Compound & Space group & Theory & Remark & Result \\
\hline
Sc2NiAu & P4/mmm & r²SCAN & metallic, and in good metals electrons carry most of the heat & B/G ratio 2.94; vl 4.53 km/s; shear wave velocity 2.19 km/s; average sound speed v_avg 2.46 km/s; Debye temperature 283 K; minimum lattice thermal conductivity 0.74 W/(m·K) \\
Pa2NiSi3 & Pmm2 & r²SCAN & - & Pa 6d partial density of states at the Fermi level per eV per Pa atom 0.62; Pa 5f partial density of states at the Fermi level per eV per Pa atom 1.89; Ni 3d partial density of states at the Fermi level per eV per Ni atom 0.39; Si 3p partial density of states at the Fermi level per eV per Si atom 0.17 \\
Cs4Bi2MnCl12 & R-3m & r²SCAN+U+rVV10 & without LO-TO splitting & highest-frequency Γ mode without LO–TO splitting 295 cm^-1 \\
Sn2Si7C & R3m & GFN1-xTB (tight binding) & - & volume 21.2 A^3/atom \\